Computed values

Sr2RuGa (R3m), +1.5% biaxial strain in the (0001) plane
functional: PBEsol+DMFT
electronic heat capacity coefficient: 10.664 mJ/(mol K²)

Ca3Ag3Sb2P (P-62m)
functional: r2SCAN
distance to the convex hull: 33 meV atom⁻¹
atomization energy per atom: 3.39 eV per atom
density of states at the Fermi energy: 0.004 per eV per atom
unenhanced Sommerfeld coefficient γ: 0.081 mJ/(mol K²)
density ρ: 5.67 g/cm³
formation enthalpy with spin-orbit coupling: -0.797 eV per atom

CaSc3Al8 (R3m)
functional: r2SCAN
distance to the convex hull: 28 meV atom⁻¹
atomization energy per atom: 4.04 eV per atom
density of states at the Fermi energy: 0.66 per eV per atom
unenhanced Sommerfeld coefficient γ: 18.7 mJ/(mol K²)
density ρ: 2.89 g/cm³

ZrHf2NbN4 (P4/mmm)
functional: PBEsol+DMFT
electronic heat capacity coefficient: 6.952 mJ/(mol K²)